| Formula | Symmetry | System | experiment | Method | Remark | Result |
|---|---|---|---|---|---|---|
| Sn4Pd3RhCa2 | #115 | - | - | DFT (r2SCAN) | - | worst-axis ρ_0λ 59.6 ×10⁻¹⁶ Ω m² |
| Ni6RhIr | P-6m2 | - | - | DFT (r2SCAN) | - | reflectance (λ = 450 nm) 67 %; reflectance (λ = 550 nm) 68 %; reflectance (λ = 633 nm) 69 %; reflectance (λ = 650 nm) 70 % |
| NaCm(CO3)2 | #26 | - | - | DFT (r2SCAN) | - | net magnetisation 0.00 μB per formula unit |
| InLaBa3O6 | #167 | - | - | DFT (r2SCAN) | - | conduction-band Fröhlich electron–phonon coupling constant 2.25; polaron binding energy for electrons 125 meV; hole–LO-phonon Fröhlich coupling α_h 5.03; E_b (hole polaron) 288 meV; average longitudinal optical (LO) phonon energy 54 meV |
| CuAu-type InCuSe2 | - | - | - | r2SCAN+rVV10 | - | mean Cu on-site force constant 62 N/m; mean In on-site force constant 136 N/m; mean Se on-site force constant 132 N/m |
| ZrNa2Se3 | #12 | neutral Se vacancy defect, site 8j at 0.24 0.18 0.27, Se-rich | - | DFT (r2SCAN) | may be in an excited spin state | formation energy of the unrelaxed defect 4.23 eV |
| chalcopyrite CdGeAs2 | - | (001) surface, a half-occupied layer of As termination above CdGe, from the bulk band edges | - | hybrid DFT (HSE06) | - | CBM depth below vacuum 4.68 eV |
| β-Al0.75Ga1.25O3/β-Al1.25Ga0.75O3 on β-AlGaO3(001) | - | - | - | a dielectric-dependent hybrid + spin-orbit coupling | - | ΔE_c (β-Al1.25Ga0.75O3 relative to β-Al0.75Ga1.25O3) 0.499 eV; calculated energy gap of β-Al0.75Ga1.25O3 5.994 eV; calculated energy gap of β-Al1.25Ga0.75O3 6.644 eV |
| bilayer with WSe2 on top of HfS2 | - | - | - | r2SCAN+rVV10 | - | binding energy per unit area 15.7 meV/Å²; separation between the two sheets 3.46 angstrom; interface dipole -0.0663 eV |
| V3CrZn2O8 | #148 | - | - | r2SCAN+U | - | calculated lowest direct bandgap 1.34 eV |
| Cd2Si2SbPAs2 | #5 | - | - | hybrid DFT (HSE06) | - | formation energy per atom -0.15 eV/atom |
| LaAuGe | P63mc | - | - | DFT (r2SCAN) | - | ε_1 at 633 nm -0.60; dielectric loss factor ε″ at 633 nm wavelength 16 |
| AlPdCsF6 | #62 | at 300 K | - | DFT (r2SCAN) | - | median v_g of heat-carrying phonons along the κ_max direction 1.8 km/s; median heat-carrier lifetime in the most thermally conductive direction 0.60 ps |
| Zn3Pt6Mo2Cr | #65 | - | - | DFT (PBEsol) | not the ground state | formation energy per atom -0.42 eV/atom |
| CuYSe2 | #12 | Y self-interstitial | - | r2SCAN with HSE06 band edges | further charges may be stable | trap level E_t − E_v (+2/+3) 0.82 eV; trap depth E_c − E_t (+2/+3) 1.15 eV; trap level E_t − E_v (+1/+2) 1.37 eV; trap depth E_c − E_t (+1/+2) 0.60 eV |
| Ni5TiSi | #123 | - | - | DFT (r2SCAN) | - | average Bader volume per Ti atom 8.9 Å³; average Bader volume per Ni atom 12.5 Å³; average Bader volume per Si atom 10.6 Å³ |
| AgWO4 | P2/c | - | - | DFT (r2SCAN) | - | electron effective mass along a direction 6° from the reciprocal axis c* 1.7 m₀; effective mass of electrons at an angle of 6° to the crystallographic a axis 3.3 m₀; electron effective mass along b 5.8 m₀ |
| Mn3FeCr2P6O24 | #1 | - | - | hybrid DFT (HSE06) | - | highest Fe on-site moment magnitude within atom-centered spheres 3.98 μ_B; highest Mn on-site moment magnitude within atom-centered spheres 3.28 μ_B; highest Cr on-site moment magnitude within atom-centered spheres 2.50 μ_B |
| Tb3In5S12 | P21/m | - | density = 5.26 g/cm³ (monoclinic, X-ray density) | DFT (r2SCAN) | 4f levels left out | E_hull 6 meV per atom; density ρ 5.26 g/cc |
| Bi3TeO9B | #173 | - | - | hybrid DFT (HSE06) | - | calculated lowest direct bandgap 4.24 eV; density ρ 7.59 g/cc; formation energy with respect to competing phases -45 meV per atom |
| wurtzite AlN | - | substitutional Ca on the Al site next to substitutional Ga on the Al site | - | DFT (r2SCAN) | - | association energy (Ca_Al^+1 + Ga_Al^0 → (Ca_Al–Ga_Al)^+1, energy cost of separating the pair) 0.02 eV; association energy (Ca_Al^0 + Ga_Al^0 → (Ca_Al–Ga_Al)^0, energy cost of separating the pair) 0.02 eV; association energy (Ca_Al^-1 + Ga_Al^0 → (Ca_Al–Ga_Al)^-1, energy cost of separating the pair) -0.04 eV |
| LaNi2Ge | R-3m | - | - | DFT (r2SCAN) | - | density ρ 7.585 g/cc; mean distance to the closest neighbouring atom 2.542 angstrom; cell length a 4.085 angstrom; lattice parameter c 14.95 angstrom; mean distance between the germanium site and the 6 closest atoms 2.404 angstrom |
| HfAgYS4 | #74 | at 300 K | - | DFT (r2SCAN) | - | lattice thermal conductivity κ_L of an individual 100 nm crystallite along the a axis 1.4 W/m-K; lattice contribution to the thermal conductivity along b within one grain of size 100 nm 1.3 W/m-K; intragrain lattice thermal conductivity along c for a grain size of 100 nm 1.2 W/m-K |
| Bi2Ba3O8 | #166 | positive charge carriers (holes) | - | r2SCAN + spin-orbit coupling | - | thermopower at 300 K for a doping level of 1e+18 cm⁻³ 582 uV/K; thermopower at 300 K for a doping level of 1e+19 cm⁻³ 386 uV/K; thermopower at 300 K for a doping level of 1e+20 cm⁻³ 202 uV/K; thermopower at 300 K for a doping level of 1e+21 cm⁻³ 96 uV/K |
| Ti3Nd2BaO10 | #63 | - | - | DFT (r2SCAN) | - | barium electric field gradient (V_zz) -17.7 ×10²¹ V/m²; η of the EFG at Ba 0.32; Ba NQCC (absolute value) 101 MHz; highest Ba NQR frequency 51.4 MHz |
| hexagonal GaN | - | substitutional B on the Ga site next to substitutional C on the N site | - | hybrid DFT (HSE06) | - | association energy (B_Ga^0 + C_N^0 → (B_Ga–C_N)^0, energy cost of separating the pair) 0.46 eV |
| ordered SrTe0.5S0.5 | #194 | - | - | r2SCAN+rVV10 | - | minimum strontium–sulfur bond distance d_min 3.06 angstrom; minimum strontium–tellurium bond distance d_min 3.29 angstrom |
| Ga2Sc2YN5 | #166 | - | - | DFT (r2SCAN) | - | hole effective mass (harmonic mean over directions) 0.679 m₀ |
| Mo4AlSe8 | #216 | - | - | DFT (r2SCAN) | - | density ρ 6.43 g/cc |
| Mn2O5P | #15 | - | - | r2SCAN+U | - | Curie-Weiss temperature θ_CW -125 K |
| AgMg4Sc5 | #123 | - | - | DFT (r2SCAN) | - | L* (CIELAB colour) 79; CIE 1976 a* coordinate -1; b* value 1; metric chroma C*_ab 1 |
| Nb2CrBa3O9 | #164 | - | - | r2SCAN+U | - | site-projected magnetic moment of Cr 2.33 μ_B; site-projected magnetic moment of Nb -0.20 μ_B |